Simulation summary

With PET-MAD-S 1.6 (machine-learned potential), we obtain for tetragonal C5Hf2Ta3 (space group I4/mmm) a cell volume V (20 atoms) of 232.2 Å³ and a volume per atom of 11.61 Å³.

Calculations on tetragonal Pd6SbTa (space group P4/mmm) with MACE-MPA-0 (machine-learned potential) yield a unit-cell volume of 130.1 Å³ and a number of atoms in the cell of 8.

Calculations on monoclinic Br2ClHK4 (space group P2/m) with r²SCAN+D4 yield a conventional cell volume (Z = 1) of 254.0 Å³.

Calculations on Mg7Pd2Zn2 (space group C2/m) with r2SCAN yield a volume of the unit cell of 400.0 Å³ and a number of atoms in the cell of 22.